At the PET-OMat-S (machine-learned potential) level, ordered Cd0.4Hg0.6S0.6Se0.4 [Imm2, No. 44] (-2.4% (001) biaxial strain) shows a lowest optical phonon frequency at Γ (imaginary shown as negative) of 20.68 1/cm. In the lab, RbF (Fm-3m) shows a = 5.64 Å (cF8). According to rVV10, B1 rubidium fluoride has an a-axis lattice constant of 5.632 Å. According to r2SCAN with spin–orbit coupling, electrons in Ba3Sr3Sb2N2 [P63/mmc] (remark: The undoped crystal's own electrons and holes change the coefficient by 10 μV/K or more up to 10¹⁸ per cm³ at 900 K, and the second set's often at heavier doping and lower temperature too. Those values hang on the gap, and on giving electrons and holes the same relaxation time. r2SCAN usually makes a gap too narrow. HSE06 gives these bands a gap of 1.25 eV) has a (PF/τ)_max (300 K, abs(S) ≥ 100 μV/K) of 7.0 ×10¹⁰ W/(m K² s). At the r2SCAN+U level, Mn2O4H [Pmc21, No. 26] shows a hole effective mass along b of 2.7 m0, a hole eff. mass (a direction) of 3.0 m0 and an effective mass of holes in the c direction of 27 m0. According to r²SCAN, Ir3Co3Nb2 [Amm2, No. 38] has a computed band gap in the presence of spin-orbit coupling of 0.00 eV. At the r2SCAN with spin–orbit coupling level, Ag2CsSbCl6 [R3, No. 146] shows a spin splitting of the valence band of 13 meV, a valence-band spin-splitting coefficient α of 0.22 eV Å and a magnitude of the conduction-band spin splitting of 14 meV. At the r²SCAN level, AlCu3Se4 [I-42m, No. 121] shows a principal EFG component Vzz at the Al site of -0.08 ×10²¹ V/m², an asymmetry parameter of the electric field gradient at Al of 0.00, an Al NQCC (absolute value) of 0.296 MHz, a highest nuclear quadrupole resonance frequency of aluminum of 0.089 MHz, a principal EFG component Vzz at the Se site of 3.68 ×10²¹ V/m² and an asymmetry parameter of the electric field gradient at Se of 0.57. According to r2SCAN+rVV10, RbPmTe2 [R-3m] has an electron effective mass in the ab plane of 0.42 m0 and a conduction-band effective mass along c of 0.72 m0. According to r2SCAN+rVV10, SnIn2CdAs4 [I-42m, No. 121] (temp. 300 K) has a κL of 12 W/(m K), a lattice contribution to thermal conductivity in the isotopically pure limit of 12 W/(m K), a lattice thermal conductivity of a polycrystal with 100 nm grains of 4.3 W/(m K), a lattice heat diffusivity of 8.6 mm²/s, a constant-volume heat capacity of 1.41 MJ/(m³ K) and a heat-capacity-weighted relative anharmonic linewidth (% of phonon frequency) of 1.1. At the rVV10 level, Ga3Tl3Se4Te2 [Cm, No. 8] shows a V/N of 31 Å3/atom. According to r²SCAN, PbHg2GeP4 [I-4, No. 82] has a V/N of 25 Å3/atom. According to PBEsol, Ag2NiRu [Fm-3m, No. 225] has a theoretical density of 10.71 g/cm3, a mean NN distance of 2.664 Å, an a-axis lattice constant of 6.152 Å and an avg. NN distance at the Ag site (8 neighbors) of 2.664 Å.